## GdLaO2I2 (space group P4mm)
r2SCAN+rVV10 results
principal EFG component Vzz at the La site: 8.10 ×10²¹ V/m²
lanthanum electric field gradient (EFG) asymmetry parameter: 0.00
La quadrupolar coupling magnitude: 40.3 MHz
highest nuclear quadrupole resonance frequency of lanthanum: 8.64 MHz
principal EFG component Vzz at the Gd site: 18.4 ×10²¹ V/m²
gadolinium electric field gradient (EFG) asymmetry parameter: 0.00

## HfTl2Te3O12 (space group R-3m)
r2SCAN meta-GGA results
principal EFG component Vzz at the Tl site: -1.03 ×10²¹ V/m²
thallium electric field gradient (EFG) asymmetry parameter: 0.00
principal EFG component Vzz at the Hf site: -8.87 ×10²¹ V/m²
hafnium electric field gradient (EFG) asymmetry parameter: 0.00
Hf quadrupolar coupling magnitude: 723 MHz
highest nuclear quadrupole resonance frequency of hafnium: 155 MHz

## LaSrSe2 (space group R-3m)
r2SCAN+rVV10 results
principal EFG component Vzz at the Sr site: -0.51 ×10²¹ V/m²
strontium electric field gradient (EFG) asymmetry parameter: 0.00
Sr quadrupolar coupling magnitude: 3.78 MHz
highest nuclear quadrupole resonance frequency of strontium: 0.629 MHz
principal EFG component Vzz at the La site: -0.28 ×10²¹ V/m²
lanthanum electric field gradient (EFG) asymmetry parameter: 0.00

## Mg5La4Ba (space group P4/mmm)
r2SCAN meta-GGA results
principal EFG component Vzz at the Ba site: -9.26 ×10²¹ V/m²
barium electric field gradient (EFG) asymmetry parameter: 0.00
Ba quadrupolar coupling magnitude: 52.8 MHz
highest nuclear quadrupole resonance frequency of barium: 26.4 MHz

## Pd6YAs4 (space group P-6m2)
r2SCAN meta-GGA results
principal EFG component Vzz at the Y site: -3.73 ×10²¹ V/m²
yttrium electric field gradient (EFG) asymmetry parameter: 0.00

## Rh6LaGeSb3 (space group P-6m2)
r2SCAN meta-GGA results
principal EFG component Vzz at the La site: -4.66 ×10²¹ V/m²
lanthanum electric field gradient (EFG) asymmetry parameter: 0.00
La quadrupolar coupling magnitude: 23.2 MHz
highest nuclear quadrupole resonance frequency of lanthanum: 4.97 MHz
principal EFG component Vzz at the Ge site: -0.97 ×10²¹ V/m²
germanium electric field gradient (EFG) asymmetry parameter: 0.00

## Y4Bi2S9 (space group P-3c1)
r2SCAN+rVV10 results
principal EFG component Vzz at the Bi site: -1.19 ×10²¹ V/m²
bismuth electric field gradient (EFG) asymmetry parameter: 0.00
Bi quadrupolar coupling magnitude: 12.1 MHz
highest nuclear quadrupole resonance frequency of bismuth: 2.02 MHz

## ordered LaZnIn0.5Ga0.5 (space group P3m1)
r2SCAN meta-GGA results
principal EFG component Vzz at the In site: 7.79 ×10²¹ V/m²
indium electric field gradient (EFG) asymmetry parameter: 0.00
In quadrupolar coupling magnitude: 145 MHz
highest nuclear quadrupole resonance frequency of indium: 24.2 MHz
principal EFG component Vzz at the Ga site: 3.43 ×10²¹ V/m²
gallium electric field gradient (EFG) asymmetry parameter: 0.00

## Ir2RhMg3YGd2 (space group Amm2)
r2SCAN meta-GGA results
principal EFG component Vzz at the Gd site: 6.57 ×10²¹ V/m²
gadolinium electric field gradient (EFG) asymmetry parameter: 0.64
Gd quadrupolar coupling magnitude: 202 MHz
highest nuclear quadrupole resonance frequency of gadolinium: 108 MHz
principal EFG component Vzz at the Y site: 3.56 ×10²¹ V/m²
yttrium electric field gradient (EFG) asymmetry parameter: 0.60

## InPd6As (space group P4/mmm)
r2SCAN meta-GGA results
principal EFG component Vzz at the In site: 1.48 ×10²¹ V/m²
indium electric field gradient (EFG) asymmetry parameter: 0.00
In quadrupolar coupling magnitude: 27.7 MHz
highest nuclear quadrupole resonance frequency of indium: 4.62 MHz
principal EFG component Vzz at the As site: -0.92 ×10²¹ V/m²
arsenic electric field gradient (EFG) asymmetry parameter: 0.00

## CuScSnSe3 (space group P21/m)
r2SCAN meta-GGA results
principal EFG component Vzz at the Cu site: 1.53 ×10²¹ V/m²
copper electric field gradient (EFG) asymmetry parameter: 0.29
Cu quadrupolar coupling magnitude: 8.16 MHz
highest nuclear quadrupole resonance frequency of copper: 4.13 MHz
principal EFG component Vzz at the Sc site: -1.14 ×10²¹ V/m²
scandium electric field gradient (EFG) asymmetry parameter: 0.35

## ZrAl2Ba3O8 (space group P-3m1)
r2SCAN meta-GGA results
principal EFG component Vzz at the Al site: -3.07 ×10²¹ V/m²
aluminum electric field gradient (EFG) asymmetry parameter: 0.00
Al quadrupolar coupling magnitude: 10.9 MHz
highest nuclear quadrupole resonance frequency of aluminum: 3.26 MHz
principal EFG component Vzz at the Zr site: -2.12 ×10²¹ V/m²
zirconium electric field gradient (EFG) asymmetry parameter: 0.00

## RhKSeS (space group R3m)
r2SCAN meta-GGA results
principal EFG component Vzz at the K site: -3.34 ×10²¹ V/m²
potassium electric field gradient (EFG) asymmetry parameter: 0.00
K quadrupolar coupling magnitude: 4.87 MHz
highest nuclear quadrupole resonance frequency of potassium: 2.44 MHz
principal EFG component Vzz at the Rh site: 2.22 ×10²¹ V/m²
rhodium electric field gradient (EFG) asymmetry parameter: 0.00

## RuBa2TlO6 (space group C2/m)
r2SCAN meta-GGA results
principal EFG component Vzz at the Ru site: 0.34 ×10²¹ V/m²
ruthenium electric field gradient (EFG) asymmetry parameter: 0.50
Ru quadrupolar coupling magnitude: 3.77 MHz
highest nuclear quadrupole resonance frequency of ruthenium: 1.08 MHz

## PdBa2 (space group Pnma)
r2SCAN meta-GGA results
principal EFG component Vzz at the Pd site: -4.42 ×10²¹ V/m²
palladium electric field gradient (EFG) asymmetry parameter: 0.74
Pd quadrupolar coupling magnitude: 70.5 MHz
highest nuclear quadrupole resonance frequency of palladium: 19.5 MHz

## In3Rh4La2 (space group Cmce)
r2SCAN meta-GGA results
principal EFG component Vzz at the La site: -4.99 ×10²¹ V/m²
lanthanum electric field gradient (EFG) asymmetry parameter: 0.67
La quadrupolar coupling magnitude: 24.9 MHz
highest nuclear quadrupole resonance frequency of lanthanum: 5.08 MHz